Crystal; Symmetry; Theory; one-shot GW bandgap before subtracting the exciton binding energy [eV]
Cs5NaSe3; Amm2, No. 38; G0W0@r2SCAN, before the exciton; 3.68
NaAlSeCl2; Ima2, No. 46; G0W0@r2SCAN, before the exciton; 5.89
Sc(SO4)Br; P4/nmm, No. 129; G0W0@r2SCAN, before the exciton; 6.89
quartz-type BPO4; -; G0W0@r2SCAN, before the exciton; 11.04
Na3PSe4; P-42_1c, No. 114; G0W0@r2SCAN, before the exciton; 2.98
Rb3CdInCl6; R-3c, No. 167; G0W0@r2SCAN, before the exciton; 5.77
LiBO2; Pna2_1, No. 33; G0W0@r2SCAN, before the exciton; 11.59
Rb2Se; P-62m, No. 189; G0W0@r2SCAN, before the exciton; 3.43